Calculations on ordered PbZr0.5Ti0.5O3 (Pmm2, orthorhombic) with PBEsol yield a unit-cell volume (10 atoms) of 135.8 Å³.
Calculations on (NO)(B2F7) (P1, triclinic) with r²SCAN+rVV10 yield a unit cell volume of 126.6 Å³ and a number of atoms in the cell of 11.